DFT results

Ca4VO5 in C2/m, no. 12
functional: r2SCAN+U
cell volume V (20 atoms): 258.0 Å³

Ra2CrWO6 in I4/mmm, no. 139
functional: r2SCAN+U+rVV10
cell volume V: 285.6 Å³
number of atoms in the cell: 20
volume per atom: 14.28 Å³

LiNiMn2F7 in P-1
functional: r2SCAN+U
unit cell volume (22 atoms): 258.9 Å³
volume per atom: 11.77 Å³

SrSnO3 in R-3, no. 148
functional: r2SCAN meta-GGA
unit-cell volume (hexagonal axes, 30 atoms): 443.9 Å³

La8As3Te4S in R-3m, no. 166
functional: r2SCAN+rVV10
volume of the conventional unit cell (hexagonal axes): 1488 Å³
number of formula units Z: 3

Cs2MgSn3Se8 in P2_12_12_1, no. 19
functional: r2SCAN meta-GGA
volume of the unit cell: 1971 Å³
number of atoms in the cell: 56
volume per atom: 35.20 Å³

SrSnF6 in R-3m
functional: LDA+U
unit-cell volume (hexagonal axes, 24 atoms): 311.1 Å³
volume per atom: 12.96 Å³

SnPbSi6 in R3m, no. 160
functional: PET-MAD-S 1.6 (machine-learned potential)
volume of the unit cell (hexagonal axes, Z = 3): 575.4 Å³
volume per atom: 23.98 Å³

BaLaTi2C5 in P4/mmm, no. 123
functional: r2SCAN meta-GGA
conventional cell volume (Z = 1): 142.9 Å³
volume per atom: 15.88 Å³

Co3Al in I4/mmm
functional: r2SCAN meta-GGA
unit-cell volume: 90.57 Å³
number of atoms in the cell: 8

CsKPdC2 in P3m1, no. 156
functional: MS2
volume of the unit cell (Z = 1): 135.0 Å³

In3Al2N2P3 in R3m
functional: DFT (PBEsol)
volume of the unit cell (hexagonal axes): 573.6 Å³
number of atoms in the cell: 30

Zn2Nb2Te5 in P1
functional: r2SCAN+rVV10
volume of the conventional unit cell (Z = 5): 1196 Å³

La2Lu2SiGeO in I4mm, no. 107
functional: DFT (PBEsol)
volume of the conventional unit cell: 314.1 Å³
number of formula units Z: 2

Cs2Se2O7 in C2/c, no. 15
functional: r2SCAN meta-GGA
volume of the unit cell (Z = 4): 908.6 Å³

NiAs-type MgTe
functional: SevenNet-0 (machine-learned potential)
volume of the conventional unit cell: 108.0 Å³
number of formula units Z: 2

LaHfSbO5 in P2_1/c, no. 14
functional: r2SCAN+rVV10
unit-cell volume: 454.1 Å³
number of formula units Z: 4

Cu2CdSiS2Te2 in C2, no. 5
functional: PET-OMat-S (machine-learned potential)
cell volume: 379.2 Å³
number of formula units Z: 2
volume per atom: 23.70 Å³

Ba3Gd2Sc2O9 in R32, no. 155
functional: DFT (PBE)
volume of the conventional unit cell (hexagonal axes, 48 atoms): 773.8 Å³
volume per atom: 16.12 Å³

Co3Pd2Ge2Si3 in Cmmm, no. 65
functional: PET-OMat-S (machine-learned potential)
volume of the unit cell: 274.6 Å³
number of atoms in the cell: 20

CsClF2 in P6_3/mmc, no. 194
functional: BLYP
unit cell volume: 257.5 Å³
number of atoms in the cell: 8

RuIrNiAl3 in P4mm, no. 99
functional: DFT (PBE)
unit-cell volume: 78.88 Å³
number of atoms in the cell: 6

Sr2PdH4 in I4/mmm, no. 139
functional: r2SCAN meta-GGA
unit-cell volume (Z = 2): 209.8 Å³

Ga2In5As2Sb5 in R3m, no. 160
functional: DFT (PBEsol)
volume of the unit cell (hexagonal axes, Z = 3): 1303 Å³

YGaO3 in R32, no. 155
functional: DFT-LDA
volume of the unit cell (hexagonal axes): 351.2 Å³
number of atoms in the cell: 30

CoFe in R-3m, no. 166
functional: DFT (PBE)
volume of the conventional unit cell (hexagonal axes, 6 atoms): 68.09 Å³

Sc6P3TeSe2 in C2/m, no. 12
functional: r2SCAN meta-GGA
unit-cell volume: 489.6 Å³
number of atoms in the cell: 24

Cu2Ge3O8 in C2/m, no. 12
functional: r2SCAN+U+rVV10
cell volume V: 264.9 Å³
number of atoms in the cell: 26

CeSn3 in Pm-3m
functional: r2SCAN+rVV10
cell volume V: 103.4 Å³
number of atoms in the cell: 4

Co4Al13Si4 in F-43m, no. 216
functional: DFT (PBE)
volume of the conventional unit cell: 1247 Å³
number of formula units Z: 4

Nb2Ni2RuSi4 in Cmce
functional: DFT (PBE)
conventional cell volume (36 atoms): 485.6 Å³
volume per atom: 13.49 Å³

Cs2MnO3 in P21/m
functional: r2SCAN+U
cell volume V (12 atoms): 280.6 Å³